DFT results

crystal, space group, case, functional, remark, result
orthorhombic Ti4InN(010) surface, #63, 2 Ti termination above TiInN, DFT-r2SCAN, -, atom-projected moment m of the Ti atoms closest to the surface 0.74 Bohr magnetons
CuNiF4, P21/c, "(001) surface, ending in F over F and CuNi", r2SCAN+U, -, atom-projected moment m of the Ni atoms closest to the surface 1.70 Bohr magnetons; atom-projected moment m of the Cu atoms closest to the surface 0.75 Bohr magnetons
Ba2FeO4, P21/c, "(010) surface, ending in BaO over BaO", r2SCAN+U, -, atom-projected moment m of the Fe atoms closest to the surface 3.01 Bohr magnetons
orthorhombic MnFe2B4(001) surface, #71, Fe termination above B, DFT-r2SCAN, -, atom-projected moment m of the Fe atoms closest to the surface 2.26 Bohr magnetons; atom-projected moment m of the Mn atoms closest to the surface 2.38 Bohr magnetons
monoclinic manganese(II) metavanadate(010) surface, #15, 2 O termination above MnV2, r2SCAN+U, -, atom-projected moment m of the Mn atoms closest to the surface 4.01 Bohr magnetons
orthorhombic BaTm2CoO5(001) surface, #62, Co termination above 2 O, r2SCAN+U, 4f moments left out, atom-projected moment m of the Co atoms closest to the surface 2.31 Bohr magnetons
orthorhombic RbAuUSe3(011) surface, #63, Au termination above Se, r2SCAN+rVV10, -, atom-projected moment m of the U atoms closest to the surface 2.04 Bohr magnetons
Ba2TaO5, Pnma, "(101) surface, ending in 2 O over Ba", DFT-r2SCAN, -, atom-projected moment m of the O atoms closest to the surface 0.02 Bohr magnetons
tetragonal Ta2FeB2(100) surface, #127, a half-occupied layer of Fe termination above B, DFT-r2SCAN, -, atom-projected moment m of the Fe atoms closest to the surface 2.75 Bohr magnetons
Ti5Te4, I4/m, "(100) surface, ending in Te over Ti", DFT-r2SCAN, -, atom-projected moment m of the Ti atoms closest to the surface 1.31 Bohr magnetons
Ba3NiTa2O9, P-3m1, "(01-12) surface, ending in half a plane of O over Ba", r2SCAN+U, -, atom-projected moment m of the Ni atoms closest to the surface 1.69 Bohr magnetons
ZnMn2Se4, Fd-3m, "(111) surface, ending in half a plane of Mn over Zn", DFT-r2SCAN, -, atom-projected moment m of the Mn atoms closest to the surface 4.21 Bohr magnetons